Formula & Symmetry & Theory & Result \\
\hline
ordered Al$_{0.5}$Ga$_{0.5}$ & P4/mmm & DFT-PBEsol & cell volume 33.56 Å³; number of atoms in the cell 2 \\
zinc-blende InSb & F-43m & DFT-PBEsol & cell volume V 277.4 Å³; number of formula units Z 4 \\
rhombohedral Sb & R-3m & DFT-r2SCAN & cell volume (hexagonal axes) 189.7 Å³; number of atoms in the cell 6 \\
YAu & P2$_1$/m & DFT-PBEsol & unit cell volume (Z = 2) 92.20 Å³ \\
Zr$_3$TaC$_4$ & Pm-3m & DFT-PBEsol & volume of the unit cell 97.72 Å³; number of atoms in the cell 8 \\
PdSeCl & C2/m & r²SCAN+rVV10 & cell volume V 267.0 Å³; number of formula units Z 4; volume per atom 22.25 Å³ \\
TlMgScCl$_6$ & P312 & DFT-PBEsol & unit-cell volume (Z = 1) 251.6 Å³; volume per atom 27.96 Å³ \\
CdAlInO4 & Imma & MACE-MPA-0 (machine-learned potential) & cell volume 351.0 Å³; number of formula units Z 4 \\
Al2SeSCl2 & P-1 & rVV10 & conventional cell volume (Z = 2) 300.8 Å³ \\
Al3SbAs2 & I-4m2 & PET-MAD-S 1.6 (machine-learned potential) & cell volume V 300.4 Å³; number of formula units Z 2 \\
Co$_6$Al$_3$Ga$_5$ & Pm & MACE-MPA-0 (machine-learned potential) & unit cell volume 183.3 Å³; number of formula units Z 1 \\
alpha-Al & - & RPBE & conventional cell volume (4 atoms) 65.24 Å³ \\
Li$_2$CoCl$_4$ & Cmmm & r²SCAN+U+rVV10 & volume of the conventional unit cell (14 atoms) 259.8 Å³; volume per atom 18.56 Å³ \\
Ba2PtO4 & Pbam & optB86b-vdW & cell volume 224.9 Å³; number of formula units Z 2 \\
Cs$_2$Tl$_8$Al$_{10}$HfGe$_9$O$_{40}$ & P1 & DFT-HSE06 & unit cell volume (Z = 1) 1165 Å³ \\
K$_2$AuSbCl$_6$ & Fm-3m & DFT-r2SCAN & unit cell volume 1183 Å³; number of atoms in the cell 40; volume per atom 29.57 Å³ \\
BeCd$_2$ZnTe$_4$ & R3m & DFT-r2SCAN & unit cell volume (hexagonal axes, Z = 3) 727.9 Å³ \\
P2O3 & R3m & vdW-DF2 & volume of the conventional unit cell (hexagonal axes, Z = 3) 263.3 Å³ \\
TaCuIrCo & Pmmm & PET-OMat-S (machine-learned potential) & unit cell volume 54.42 Å³; number of atoms in the cell 4; volume per atom 13.60 Å³ \\
Ca$_5$NiAl$_4$P$_5$ & P3m1 & DFT-PBE & unit cell volume (15 atoms) 331.2 Å³ \\
CoFeS4 & P21/c & r²SCAN+rVV10 & volume of the conventional unit cell 165.5 Å³; number of formula units Z 2 \\
ordered Si$_{0.5}$Ge$_{2.5}$N$_4$ & Pm & DFT-PBE & conventional cell volume 173.0 Å³; number of atoms in the cell 14 \\
weberite Cd$_2$Sb$_2$O$_7$ & - & DFT-HSE06 & unit-cell volume 546.0 Å³; number of formula units Z 4; volume per atom 12.41 Å³ \\
CuO & P-1 & r²SCAN+U+rVV10 & unit cell volume (36 atoms) 367.6 Å³ \\
EuRh$_2$Ge$_2$ & I4/mmm & DFT-r2SCAN & cell volume V 183.5 Å³; number of formula units Z 2 \\
RaPb$_2$S$_3$ & Immm & r²SCAN+rVV10 & unit cell volume 351.5 Å³; number of formula units Z 2 \\
Zn3As2 & P42/nmc & r²SCAN+D4 & unit cell volume (40 atoms) 801.2 Å³; volume per atom 20.03 Å³ \\
Hf$_2$Ta$_{13}$Hg$_3$ & Cmm2 & DFT-r2SCAN & cell volume (72 atoms) 1364 Å³; volume per atom 18.94 Å³ \\
HfZrIrNi & F-43m & SevenNet-l3i5 (machine-learned potential) & cell volume (Z = 4) 274.9 Å³; volume per atom 17.18 Å³ \\
Pb$_5$C$_4$Ge & R3m & rev-vdW-DF2 & unit cell volume (hexagonal axes, Z = 3) 622.8 Å³ \\
Cu$_3$CdSbS$_5$ & Pmn2$_1$ & r²SCAN+rVV10 & unit-cell volume (80 atoms) 1614 Å³ \\
Rb2K2CdP2 & R-3m & r²SCAN+rVV10 & volume of the conventional unit cell (hexagonal axes, 21 atoms) 786.2 Å³ \\